Ba₃Nb₂TiO₉ (P3̄m1) by MACE-MPA-0 (machine-learned potential) → lowest optical phonon at the zone centre (negative if imaginary) 85.36 cm⁻¹
AuGaO₂ (R3̄m) by MACE-MPA-0 (machine-learned potential) → lowest optical phonon at the zone centre (negative if imaginary) 88.40 cm⁻¹
MnSiO₃ (R3̄), (0001) biaxial strain, ε = -0.8% by MACE-MPA-0 (machine-learned potential) → lowest optical phonon at the zone centre (negative if imaginary) 165.8 cm⁻¹
Hf₃GeO₈ (I4̄2m) by DFT-PBEsol → lowest optical phonon at the zone centre (negative if imaginary) 92.32 cm⁻¹
Sc₃RhIn₂ (P4/mmm) by HISS → lowest optical phonon at the zone centre (negative if imaginary) 69.95 cm⁻¹
K₂CoO₂F (P3̄m1) by PET-OMat-S (machine-learned potential) → lowest optical phonon at the zone centre (negative if imaginary) 99.23 cm⁻¹
Cs2ZrCl6 (P-3m1) by PET-OMAD-S (machine-learned potential) → lowest optical phonon at the zone centre (negative if imaginary) 41.85 cm⁻¹
Li₂SnMg₂Te₄ (C2/m) by DFT-PBEsol → lowest optical phonon at the zone centre (negative if imaginary) -40.92 cm⁻¹
CdI2-type NiO₂ by MACE-MPA-0+D3(BJ) (machine-learned potential) (remark: doubtful: it relaxed to a cell whose proportions differ from the given one's by over 8%) → lowest optical phonon at the zone centre (negative if imaginary) 436.3 cm⁻¹
Zn₂SnSiAs₄ (I4̄2m), at a pressure of 1.5 GPa by DFT-r2SCAN → lowest optical phonon at the zone centre (negative if imaginary) 69.57 cm⁻¹
Pb₄SeTe₃ (P4/mmm) by DFT (LDA) → lowest optical phonon at the zone centre (negative if imaginary) -43.27 cm⁻¹
SnSb₂Te₄ (R3̄m) by DFT (LDA) → lowest optical phonon at the zone centre (negative if imaginary) 38.59 cm⁻¹